DFT results

MS-PBEl predicts that Br5ClO6Os3 (No. 42) (remark: doubtful: it includes the strain energy of another functional's geometry) has an energy of mixing from OsO2Cl2 and OsO2Br2 in the I4/mmm structure of -0.095 meV/atom.